Computed values

With r²SCAN+rVV10, we obtain for YCu2Sb2O4S2 in I4/mmm a unscreened plasma energy of free electrons of 1.83 eV, a least unscreened plasma energy over polarisations of 0.51 eV, a lowest plasmon of 1.04 eV, a width of clear window above plasmon of 0.78 eV, a sunlight absorbed by an opaque piece of 72 % and a daylight through a 10 nm film of 62 %.
Calculations on tetragonal Ni4 P2 Y1 in P42/mnm, tetragonal with r²SCAN yield a unscreened plasma energy of free electrons of 2.82 eV, a least unscreened plasma energy over polarisations of 2.60 eV, a lowest plasmon of 19.55 eV, a plasmonic quality −ε1/ε2 at 633 nm of 0.24, a sunlight absorbed by an opaque piece of 43 % and a daylight through a 10 nm film of 36 %.
Calculations on tetragonal Bi1 Hf1 Zr1 in I4mm, tetragonal with r²SCAN yield a unscreened plasma energy of free electrons of 2.80 eV, a least unscreened plasma energy over polarisations of 2.64 eV, a lowest plasmon of 7.16 eV, a sunlight absorbed by an opaque piece of 46 %, a daylight through a 10 nm film of 17 % and a width of hyperbolic range of 0.00 eV.
Calculations on orthorhombic Ir2 Si1 Zn1 in Cmcm, orthorhombic with r²SCAN yield a unscreened plasma energy of free electrons of 5.47 eV, a least unscreened plasma energy over polarisations of 2.92 eV, a lowest plasmon of 22.71 eV, a sunlight absorbed by an opaque piece of 43 %, a daylight through a 10 nm film of 29 % and a width of hyperbolic range of 0.00 eV.
With r²SCAN, we obtain for monoclinic Au2 Cu2 Mg1 in C2/m, monoclinic a unscreened plasma energy of free electrons of 8.00 eV, a least unscreened plasma energy over polarisations of 7.76 eV, a plasmonic quality −ε1/ε2 at 633 nm of 2.5, a sunlight absorbed by an opaque piece of 22 %, a daylight through a 10 nm film of 46 % and a width of hyperbolic range of 0.00 eV.
With r²SCAN, we obtain for rhombohedral As3 Sn1 in R-3m, rhombohedral a unscreened plasma energy of free electrons of 3.88 eV, a least unscreened plasma energy over polarisations of 3.59 eV, a lowest plasmon of 16.98 eV, a sunlight absorbed by an opaque piece of 50 %, a daylight through a 10 nm film of 22 % and a width of hyperbolic range of 0.00 eV.
With r²SCAN, we obtain for tetragonal C2 Ni1 Pa2 in I4/mmm, tetragonal a unscreened plasma energy of free electrons of 3.30 eV, a least unscreened plasma energy over polarisations of 2.08 eV, a lowest plasmon of 16.84 eV, a sunlight absorbed by an opaque piece of 51 %, a daylight through a 10 nm film of 22 % and a width of hyperbolic range of 0.00 eV.
Calculations on orthorhombic Ge4 La2 Rh5 in Fmmm, orthorhombic with r²SCAN yield a unscreened plasma energy of free electrons of 3.44 eV, a least unscreened plasma energy over polarisations of 2.41 eV, a lowest plasmon of 12.58 eV, a sunlight absorbed by an opaque piece of 46 %, a daylight through a 10 nm film of 30 % and a width of hyperbolic range of 0.00 eV.
With r²SCAN, we obtain for NbCuGa in Amm2 a unscreened plasma energy of free electrons of 2.75 eV, a lowest plasmon of 17.43 eV, a plasmonic quality −ε1/ε2 at 633 nm of 0.11, a sunlight absorbed by an opaque piece of 41 %, a daylight through a 10 nm film of 23 % and a width of hyperbolic range of 0.00 eV.
With r²SCAN, we obtain for tetragonal B1 S1 Se2 Y4 in I-4m2, tetragonal a unscreened plasma energy of free electrons of 3.29 eV, a least unscreened plasma energy over polarisations of 2.87 eV, a lowest plasmon of 16.92 eV, a sunlight absorbed by an opaque piece of 61 %, a daylight through a 10 nm film of 53 % and a width of hyperbolic range of 0.00 eV.
With r²SCAN, we obtain for cubic Ba3 Ca1 Pt1 in Pm-3m, cubic a unscreened plasma energy of free electrons of 2.62 eV, a lowest plasmon of 2.63 eV, a width of clear window above plasmon of 0.00 eV, a plasmonic quality −ε1/ε2 at 633 nm of 1.0, a sunlight absorbed by an opaque piece of 45 % and a daylight through a 10 nm film of 63 %.
Calculations on orthorhombic Eu5 O7 S6 V3 in Pmmn, orthorhombic with r²SCAN yield a unscreened plasma energy of free electrons of 0.50 eV, a least unscreened plasma energy over polarisations of 0.28 eV, a lowest plasmon of 16.59 eV, a sunlight absorbed by an opaque piece of 74 %, a daylight through a 10 nm film of 65 % and a width of hyperbolic range of 0.00 eV.